According to PET-OMat-S (machine-learned potential), the Fe-Co-Ni-Pd compound Fe3Co6Ni2Pd4 (P1, triclinic) has an energy relative to the Cm order with 67% unlike pairs of -0.243 meV/atom.